Computed values

CaMgS₂ (R3̄m, rhombohedral) by r²SCAN => entropy at 298.15 K 105.36 J/(mol K)
Zr6Co7Al16 (Fm-3m) by r²SCAN => heat capacity Cv at 50 K 90 J/(mol K), heat capacity Cv at 100 K 307 J/(mol K), heat capacity Cv at 200 K 554 J/(mol K), heat capacity Cv at 298 K 638 J/(mol K), heat capacity Cv at 600 K 699 J/(mol K), heat capacity Cv at 1000 K 716 J/(mol K)
TiNi₁₄Sn (P4/mmm, tetragonal) by r²SCAN => energy above the hull (EAH) 55 meV/atom, cohesive energy per atom 4.66 eV per atom, DOS at EF 1.12 per eV per atom, bare Sommerfeld coefficient 42.2 mJ/(mol K²), density ρ 9.09 g/cc, ΔHf (incl. SOC) -0.095 eV per atom
KFeMo₂O₈ (C2/c, monoclinic) by r2SCAN+U => S_vib(50 K) 34 J/(mol K), S_vib(100 K) 94 J/(mol K), S_vib(200 K) 202 J/(mol K), S_vib(298 K) 286 J/(mol K), S_vib(600 K) 462 J/(mol K), S_vib(1000 K) 606 J/(mol K)